Computed values

| Crystal | Symmetry | Case | Method | Remark | Result |
|---|---|---|---|---|---|
| intermetallic Fe2IrPt8 | C2/m, monoclinic | - | r2SCAN | - | energy above hull 78 meV/atom; cohesive energy 5.78 eV/atom; states at Fermi level 0.91 per eV per atom; unenhanced Sommerfeld coefficient 23.5 mJ/(mol K²); density 19.07 g/cm³; formation energy with spin-orbit coupling -0.142 eV/atom |
| intermetallic ZrTa2Fe3 | P4/mmm, tetragonal | +2.4% biaxial strain in the (001) plane | PBEsol+DMFT | - | electronic heat capacity coefficient γ 37.710 mJ/(mol K²) |
| intermetallic Mg4WRh5 | P4/mmm, tetragonal | - | r2SCAN | - | energy above hull 102 meV/atom; cohesive energy 4.59 eV/atom; states at Fermi level 0.52 per eV per atom; unenhanced Sommerfeld coefficient 12.2 mJ/(mol K²); density 9.00 g/cm³; formation energy with spin-orbit coupling -0.388 eV/atom |
| intermetallic SrMg2Bi2 | P-3m1, trigonal | - | PET-OMAD-S (machine-learned potential) | - | entropy at 298.15 K 212.25 J/(mol K) |
| Y2Ni2Ga | Immm | - | r2SCAN | - | isochoric heat capacity (50 K) 44.0 J/(mol K); isochoric heat capacity (100 K) 91.0 J/(mol K); isochoric heat capacity (200 K) 114.5 J/(mol K); isochoric heat capacity (298 K) 120.0 J/(mol K); isochoric heat capacity (600 K) 123.5 J/(mol K); isochoric heat capacity (1000 K) 124.5 J/(mol K) |
| MoFeSi | F-43m | - | r2SCAN | - | vibrational entropy (50 K) 1.8 J/(mol K); vibrational entropy (100 K) 11.4 J/(mol K); vibrational entropy (200 K) 39.0 J/(mol K); vibrational entropy (298 K) 62.7 J/(mol K); vibrational entropy (600 K) 110.7 J/(mol K); vibrational entropy (1000 K) 147.9 J/(mol K) |
| La2Pt3P | Fmmm | - | r2SCAN | - | energy above hull 27 meV/atom; cohesive energy 6.05 eV/atom; states at Fermi level 0.39 per eV per atom; unenhanced Sommerfeld coefficient 5.58 mJ/(mol K²); density 11.2 g/cm³; formation energy with spin-orbit coupling -1.308 eV/atom |
| Fe-Co-B-Al amorphous alloy (23 at.% Co, 12 at.% B and 6 at.% Al, balance Fe) | - | - | r2SCAN | a learned potential made the glass | vibrational entropy at 300 K 3.20 k_B per atom; zero-point energy 44.5 meV/atom |
| EuPd3Se4 (europium palladium selenide) | Pm-3n, cubic | - | r2SCAN, quasi-harmonic to first order, at constant pressure, with the electrons' part, if any | - | heat capacity at constant pressure at 300 K by r2SCAN 195.2 J/(mol K) |
| intermetallic IrPt3 | R-3m, rhombohedral | - | r2SCAN | - | energy above hull 40 meV/atom; cohesive energy 6.00 eV/atom; states at Fermi level 1.51 per eV per atom; unenhanced Sommerfeld coefficient 14.24 mJ/(mol K²); density 21.5 g/cm³; formation energy with spin-orbit coupling 0.041 eV/atom |
| Mg3BN3 | P4/mmm, tetragonal | - | r2SCAN | - | isochoric heat capacity (50 K) 7.7 J/(mol K); isochoric heat capacity (100 K) 37.8 J/(mol K); isochoric heat capacity (200 K) 93.1 J/(mol K); isochoric heat capacity (298 K) 121.8 J/(mol K); isochoric heat capacity (600 K) 154.0 J/(mol K); isochoric heat capacity (1000 K) 165.9 J/(mol K) |
| Gd2Sc2Si2C | I4/mmm, tetragonal | - | r2SCAN | - | energy above hull 0.0 meV/atom; cohesive energy 5.56 eV/atom; states at Fermi level 0.08 per eV per atom; unenhanced Sommerfeld coefficient 1.26 mJ/(mol K²); density 5.36 g/cm³ |
| intermetallic MnPt2 | I41/amd, tetragonal | - | r2SCAN | - | vibrational entropy (50 K) 11.7 J/(mol K); vibrational entropy (100 K) 39.0 J/(mol K); vibrational entropy (200 K) 81.6 J/(mol K); vibrational entropy (298 K) 109.5 J/(mol K); vibrational entropy (600 K) 160.5 J/(mol K); vibrational entropy (1000 K) 198.6 J/(mol K) |
| intermetallic Ti2Co5Cu | I4/mmm, tetragonal | - | PBEsol+DMFT | - | electronic heat capacity coefficient γ 55.168 mJ/(mol K²) |
| intermetallic Pd5PbBi | P4/mmm, tetragonal | - | PBEsol+DMFT | doubtful: differences from other cells or methods may come from unequal k-meshes, smearings or other settings | electronic heat capacity coefficient γ 4.914 mJ/(mol K²) |
| Ti7TaN8 | Fm-3m | - | r2SCAN | - | heat capacity at constant pressure at 300 K 309 J/(mol K); specific heat at 300 K 0.493 J/(g K); electrons part of heat capacity 5 J/(mol K) |
| YRu2Ge2 | I4/mmm | (100) surface, 4.2 Å film | PBEsol+DMFT | - | electronic heat capacity coefficient γ 22.970 mJ/(mol K²) |
| ZrTiNi2Ge4 | P4mm | - | PBEsol+DMFT | - | electronic heat capacity coefficient γ 13.264 mJ/(mol K²) |
| TlTmS2 (thallium thulium sulfide) | R-3m, rhombohedral | - | r2SCAN+rVV10 | - | vibrational entropy (50 K) 31.6 J/(mol K); vibrational entropy (100 K) 68.4 J/(mol K); vibrational entropy (200 K) 123.2 J/(mol K); vibrational entropy (298 K) 159.6 J/(mol K); vibrational entropy (600 K) 227.2 J/(mol K); vibrational entropy (1000 K) 278.0 J/(mol K) |
| CsRbAlF6 (cesium rubidium aluminum fluoride) | P3m1, trigonal | - | r2SCAN | - | energy above hull 62 meV/atom; cohesive energy 4.22 eV/atom; states at Fermi level 1.15 per eV per atom; unenhanced Sommerfeld coefficient 24.39 mJ/(mol K²); density 3.94 g/cm³ |
| intermetallic Ca2Ru2Ga3 | C2/m, monoclinic | - | r2SCAN | - | energy above hull 53 meV/atom; cohesive energy 4.01 eV/atom; states at Fermi level 0.50 per eV per atom; unenhanced Sommerfeld coefficient 8.33 mJ/(mol K²); density 5.93 g/cm³ |
| intermetallic Ca4Pt3Bi8 | P-4m2, tetragonal | - | r2SCAN+rVV10 | - | energy above hull 71 meV/atom; cohesive energy 3.76 eV/atom; states at Fermi level 0.51 per eV per atom; unenhanced Sommerfeld coefficient 17.8 mJ/(mol K²); density 9.87 g/cm³; formation energy with spin-orbit coupling -0.556 eV/atom |
| LuBiO4 | C2/c | - | r2SCAN | - | vibrational entropy (50 K) 12.0 J/(mol K); vibrational entropy (100 K) 39.0 J/(mol K); vibrational entropy (200 K) 91.2 J/(mol K); vibrational entropy (298 K) 135.0 J/(mol K); vibrational entropy (600 K) 226.8 J/(mol K); vibrational entropy (1000 K) 300.0 J/(mol K) |
| intermetallic CaYPdPt | F-43m, cubic | - | r2SCAN | - | energy above hull 38 meV/atom; cohesive energy 4.97 eV/atom; states at Fermi level 0.48 per eV per atom; unenhanced Sommerfeld coefficient 4.52 mJ/(mol K²); density 8.52 g/cm³; formation energy with spin-orbit coupling -0.948 eV/atom |